tetragonal CaAu2GaAl (No. 129)
functional: r²SCAN
absorption of a small sphere in water (400 to 700 nm): 24 μm²/μm³
absorption of a small sphere in water (700 to 1350 nm): 4.8 μm²/μm³

tetragonal Nb4Ru4Ir5 (No. 87)
functional: r²SCAN
absorption of a small sphere in water (400 to 700 nm): 7.2 μm²/μm³
absorption of a small sphere in water (700 to 1350 nm): 2.8 μm²/μm³